Compound	Symmetry	Functional	Ag-projected mean phonon frequency [cm^-1]	La-projected mean phonon frequency [cm^-1]	Al-projected mean phonon frequency [cm^-1]	Te-projected mean phonon frequency [cm^-1]
orthorhombic La$_{2}$AgAlTe$_{5}$	Cmc2$_{1}$, #36	r2SCAN+rVV10	58	94	269	98